GaScN2 in No. 8
functional: DFT (PBE)
cell volume (16 atoms): 210.4 Å³
volume per atom: 13.15 Å³

K3NbO4 in No. 121
functional: hybrid DFT (HSE06)
cell volume: 350.5 Å³
number of atoms in the cell: 16